DFT results

Q: What does r2SCAN+rVV10 give for Sc2InSe (P4/nmm, No. 129)?
A: The volume of the unit cell is 176.4 Å³ and the number of formula units Z is 2.

Q: What does DFT-PBEsol give for CaGeO3 (R-3)?
A: The unit cell volume (hexagonal axes, Z = 6) is 347.7 Å³ and the volume per atom is 11.59 Å³.

Task: estimate the HSE06+D3(BJ) result for HfZrTiTe6 (R3, No. 146).
Answer: cell volume (hexagonal axes) 724.6 Å³ and number of formula units Z 3

Task: estimate the r2SCAN+rVV10 result for BaNiS2 (Cmcm).
Answer: cell volume V (Z = 4) 376.5 Å³

Task: estimate the PET-OMat-S (machine-learned potential) result for Be2Cu (Fd-3m, No. 227).
Answer: volume of the unit cell (Z = 8) 214.6 Å³

Q: What does r2SCAN+rVV10 give for W3Mo2O15 (Cc)?
A: The unit-cell volume (80 atoms) is 1028 Å³.

Task: estimate the DFT-r2SCAN result for CoIrZnGa (F-43m, No. 216).
Answer: cell volume 207.4 Å³ and number of formula units Z 4

Q: What does HSEsol give for SrAu2S2 (I4_1/amd, No. 141)?
A: The unit-cell volume (Z = 4) is 472.2 Å³.

Task: estimate the DFT-r2SCAN result for Sr3Mg2Ag2P4 (P-3m1).
Answer: unit cell volume (11 atoms) 256.8 Å³ and volume per atom 23.34 Å³

Q: What does DFT-HSE06 give for K2TeBr4I2 (I4/mmm, No. 139)?
A: The conventional cell volume (Z = 2) is 698.6 Å³.

Q: What does r2SCAN+rVV10 give for (BF3)(CF4)2(ClO2F) (P1, No. 1)?
A: The volume of the unit cell is 239.6 Å³ and the number of formula units Z is 1.

Task: estimate the rev-vdW-DF2 result for SrSn5Te6 (C2/m, No. 12).
Answer: volume of the unit cell (24 atoms) 824.1 Å³ and volume per atom 34.34 Å³

Q: What does rev-vdW-DF2 give for TaSeTe (P-6m2, No. 187)?
A: The unit-cell volume is 146.5 Å³, the number of formula units Z is 2 and the volume per atom is 24.42 Å³.

Task: estimate the DFT-PBEsol result for SrLaGa2 (P21/m).
Answer: unit cell volume (Z = 2) 227.0 Å³ and volume per atom 28.37 Å³

Q: What does DFT-r2SCAN give for MgZr3Co3Ru (Cm, No. 8)?
A: The unit-cell volume is 255.2 Å³ and the number of formula units Z is 2.

Q: What does DFT-HSE06 give for LaTiO2N (I2_12_12_1, No. 24)?
A: The cell volume (20 atoms) is 243.0 Å³.

Q: What does DFT-PBEsol give for Ba2HfO4 (I4/mmm, No. 139)?
A: The cell volume V is 229.3 Å³ and the number of formula units Z is 2.

Task: estimate the DFT-PBEsol result for Ti4TaCrB4 (P3m1, No. 156).
Answer: cell volume V (10 atoms) 129.4 Å³

Q: What does DFT-r2SCAN give for BeCN2 (Pca2_1, No. 29)?
A: The unit cell volume is 123.0 Å³ and the number of atoms in the cell is 16.

Task: estimate the DFT-r2SCAN result for Ti2NbIn (Fm-3m, No. 225).
Answer: cell volume V 286.8 Å³, number of atoms in the cell 16 and volume per atom 17.92 Å³

Task: estimate the DFT-PBEsol result for Be2HgSSe2 (Cmc2_1, No. 36).
Answer: cell volume V (Z = 4) 456.2 Å³

Task: estimate the DFT-r2SCAN result for SrAl2Te4 (I422, No. 97).
Answer: unit cell volume (14 atoms) 474.6 Å³

Q: What does DFT-PBEsol give for FeB (Cmcm, No. 63)?
A: The unit cell volume is 61.81 Å³ and the number of atoms in the cell is 8.

Task: estimate the PET-OMat-S (machine-learned potential) result for Sc4CoRh5Sn4 (Pm, No. 6).
Answer: unit cell volume 255.8 Å³, number of formula units Z 1 and volume per atom 18.27 Å³